{"compound": "BiCuTeBr2", "space_group": "R3m", "method": "HSEsol", "unit cell volume (hexagonal axes, 15 atoms) [Å³]": 452.2, "volume per atom [Å³]": 30.15}
{"compound": "Cd2STe", "space_group": "P-4m2, #115", "method": "r2SCAN+rVV10", "unit cell volume [Å³]": 118.6, "number of formula units Z": 1, "volume per atom [Å³]": 29.65}
{"compound": "rock-salt CsH", "method": "HSE06", "unit cell volume [Å³]": 261.1, "number of formula units Z": 4}
{"compound": "Ga2SeTe", "space_group": "P-3m1, #164", "method": "r2SCAN+D3(BJ)", "unit cell volume [Å³]": 219.3, "number of formula units Z": 2}
{"compound": "Hg6Mg2S5Se3", "space_group": "P3m1, #156", "method": "r²SCAN", "unit cell volume [Å³]": 424.3, "number of formula units Z": 1, "volume per atom [Å³]": 26.52}
{"compound": "Ni-Pt-Pd compound Ni9Pt2Pd", "space_group": "P4/mmm, #123", "method": "PBE", "unit cell volume [Å³]": 146.0, "number of atoms in the cell": 12}
{"compound": "Ru-Ni-Al compound RuNiAl2", "space_group": "Fm-3m, #225", "method": "PBE", "unit cell volume (16 atoms) [Å³]": 205.9, "volume per atom [Å³]": 12.87}
{"compound": "CuCoF3", "space_group": "C2/m", "method": "r2SCAN+U", "unit cell volume [Å³]": 229.6, "number of formula units Z": 4}
{"compound": "In2WO3 (indium tungsten oxide)", "space_group": "P-1, #2", "method": "r²SCAN", "unit cell volume [Å³]": 1229, "number of atoms in the cell": 72}
{"compound": "AsCuO4", "space_group": "C2/c, #15", "method": "r²SCAN", "unit cell volume [Å³]": 323.8, "number of atoms in the cell": 24}
{"compound": "Cs3Li3P2", "space_group": "R-3m", "method": "PBEsol", "unit cell volume (hexagonal axes) [Å³]": 736.4, "number of formula units Z": 3}
{"compound": "SrPbLu2O6 (strontium lead lutetium oxide)", "space_group": "R3, #146", "method": "r²SCAN", "unit cell volume (hexagonal axes, 30 atoms) [Å³]": 433.2, "volume per atom [Å³]": 14.44}
{"compound": "Ti2Nb2CuGe (titanium niobium copper germanide)", "space_group": "F222, #22", "method": "r²SCAN", "unit cell volume [Å³]": 387.1, "number of atoms in the cell": 24}
{"compound": "GdBeB (gadolinium beryllium boride)", "space_group": "P63/mmc, #194", "method": "r²SCAN", "unit cell volume [Å³]": 87.48, "number of formula units Z": 2, "volume per atom [Å³]": 14.58}
{"compound": "BaPd2H3 (barium palladium hydride)", "space_group": "Cmmm, #65", "method": "r²SCAN", "unit cell volume [Å³]": 184.2, "number of formula units Z": 2, "volume per atom [Å³]": 15.35}
{"compound": "8H-ZnS", "space_group": "P63mc", "method": "PET-OMAD-S (machine-learned potential)", "unit cell volume (Z = 8) [Å³]": 307.6}
{"compound": "HfNb3O8 (hafnium niobium oxide)", "space_group": "Immm, #71", "method": "PBE", "unit cell volume [Å³]": 292.5, "number of formula units Z": 2}
{"compound": "Sr-Sm-Rh compound Sr5Sm2Rh", "space_group": "R-3m, #166", "method": "r²SCAN", "unit cell volume (hexagonal axes) [Å³]": 1100, "number of atoms in the cell": 24}
{"compound": "Ni3InN", "space_group": "Pm-3m", "method": "AM05", "unit cell volume (Z = 1) [Å³]": 55.90, "volume per atom [Å³]": 11.18}
{"compound": "Ba2Cl5", "space_group": "Ibam", "method": "r²SCAN", "unit cell volume (Z = 4) [Å³]": 792.1, "volume per atom [Å³]": 28.29}
{"compound": "ordered Sr0.75Ca0.25S", "space_group": "Pm-3m, #221", "method": "AM05", "unit cell volume (8 atoms) [Å³]": 207.5}
{"compound": "LiBaInTe2 (lithium barium indium telluride)", "space_group": "R3m, #160", "method": "r²SCAN", "unit cell volume (hexagonal axes, Z = 3) [Å³]": 560.1}
{"compound": "FK2NbO3", "space_group": "I4mm, #107", "method": "r²SCAN", "unit cell volume (14 atoms) [Å³]": 214.5}
{"compound": "Pt2Co5NiGe4 (platinum cobalt nickel germanide)", "space_group": "Fmm2, #42", "method": "HSE06", "remark": "doubtful: the cell isn't fully relaxed", "unit cell volume [Å³]": 662.4, "number of formula units Z": 4, "volume per atom [Å³]": 13.80}